Computed values

| Formula | Space group | Theory | Field gradient Vzz (Hf) [×10²¹ V/m²] | Field gradient's asymmetry (Hf) | Quadrupole coupling size (Hf) [MHz] | Highest NQR line (Hf) [MHz] | Field gradient Vzz (Mn) [×10²¹ V/m²] | Field gradient's asymmetry (Mn) |
|---|---|---|---|---|---|---|---|---|
| orthorhombic HfMn$_2$SiC | Cmcm | r2SCAN meta-GGA | 10.5 | 0.27 | 857 | 182 | -2.94 | 0.84 |